When silicon(IV) oxide (SiO2) in I-4, #82 is calculated with HSE06, the unit cell volume (24 atoms) is 391.2 Å³.

We ran PET-MAD-S 1.6 (machine-learned potential) on GaMgLi2 in P63/mmc, #194 and found that its unit-cell volume is 151.1 Å³ and its number of formula units Z is 2.

We ran PET-OMAD-S (machine-learned potential) on Sn5SSe3Te in R3m, #160 and found that its unit cell volume (hexagonal axes) is 797.9 Å³ and its number of formula units Z is 3.

We ran r2SCAN+D3(BJ) on Sn3Ti2S4Se6 in Cm, #8 and found that its unit cell volume (30 atoms) is 705.6 Å³.

When MoTiN2 in Pmm2, #25 is calculated with BLYP, the conventional cell volume is 41.01 Å³, the number of atoms in the cell is 4 and the volume per atom is 10.25 Å³.

We ran r2SCAN on TaGaMgCaO6 in Pc, #7 and found that its unit cell volume (Z = 2) is 216.6 Å³.

When aluminium nitride (AlN) in P-6m2, #187 is calculated with MACE-MPA-0 (machine-learned potential), the unit cell volume (2 atoms) is 18.16 Å³.

When Pt2RhNi3 in P3m1, #156 is calculated with r2SCAN, the cell volume is 78.61 Å³ and the number of atoms in the cell is 6.

When Sn2Cu in Fm-3m, #225 is calculated with SevenNet-0 (machine-learned potential), the unit cell volume (Z = 4) is 278.7 Å³.

We ran r2SCAN on Ni7AsP2 in Cc and found that its cell volume (40 atoms) is 456.0 Å³.

When Al3BeMn4 in P4/mmm, #123 is calculated with r2SCAN, the unit cell volume is 105.1 Å³ and the number of atoms in the cell is 8.

When Ga6IrTeSe in P-6 is calculated with MACE-MPA-0 (machine-learned potential), the unit-cell volume is 180.5 Å³ and the number of atoms in the cell is 9.

When Zr2SrBaO6 in Amm2, #38 is calculated with PBE, the cell volume V is 297.7 Å³ and the number of formula units Z is 2.

We ran r2SCAN+rVV10 on ordered Hf2W0.5Mo0.5Te2 in Cmmm, #65 and found that its unit-cell volume (20 atoms) is 464.2 Å³.

When Mg2BrCl3 in C2/m is calculated with PBE+D3(BJ), the volume of the conventional unit cell is 561.3 Å³ and the number of formula units Z is 4.

We ran r2SCAN on Sr4TiMo3O12 in P4/mmm and found that its volume of the unit cell is 249.4 Å³ and its number of formula units Z is 1.

We ran rVV10 on PbO in P4/nmm and found that its cell volume V is 83.13 Å³ and its number of atoms in the cell is 4.

We ran PET-OMAD-S (machine-learned potential) on monoclinic GaInO3 and found that its volume of the conventional unit cell is 247.7 Å³ and its number of atoms in the cell is 20.

We ran r2SCAN on cubic trirubidium antimonide and found that its cell volume V is 693.5 Å³, its number of atoms in the cell is 16 and its volume per atom is 43.35 Å³.

We ran MACE-MPA-0 (machine-learned potential) on TiZrSnSrO6 in F-43m, #216 and found that its unit cell volume (40 atoms) is 537.6 Å³.

We ran r2SCAN on Mg3NSb in Pm-3m and found that its cell volume V is 81.73 Å³ and its number of atoms in the cell is 5.

We ran r2SCAN+rVV10 on PtHfSrAs2 in I-4m2, #119 and found that its unit cell volume is 224.0 Å³ and its number of formula units Z is 2.

We ran LAK on LiNbO3-type zinc metagermanate and found that its volume of the conventional unit cell (hexagonal axes, Z = 6) is 291.3 Å³.

When RbFeO8S2 in P2/m, #10 is calculated with r2SCAN+U, the cell volume V is 178.8 Å³ and the number of atoms in the cell is 12.

When Co2NaF7 in C2/c, #15 is calculated with PBE+U, the unit cell volume is 505.6 Å³ and the number of atoms in the cell is 40.

When AgC2O2 in C2/m is calculated with r2SCAN+rVV10, the unit cell volume is 242.0 Å³, the number of formula units Z is 4 and the volume per atom is 12.10 Å³.

We ran LDA on monoclinic aluminum orthoniobate in C2/m, #12 and found that its unit cell volume (Z = 4) is 276.7 Å³.

When LaTaO4 in P-4m2 is calculated with PBE, the unit cell volume (Z = 1) is 76.65 Å³.

When Hg3Cd3S4Te2 in P3m1, #156 is calculated with r2SCAN, the unit-cell volume (Z = 1) is 345.7 Å³.

We ran r2SCAN on CuHfSiAs in P4/nmm, #129 and found that its unit cell volume is 126.9 Å³, its number of formula units Z is 2 and its volume per atom is 15.86 Å³.

We ran r2SCAN on SnIn2PtO6 in R3, #146 and found that its volume of the conventional unit cell (hexagonal axes) is 383.1 Å³ and its number of formula units Z is 3.

When AuCuCs2Cl2Br4 in I4/mmm, #139 is calculated with r2SCAN, the unit cell volume (Z = 2) is 631.6 Å³.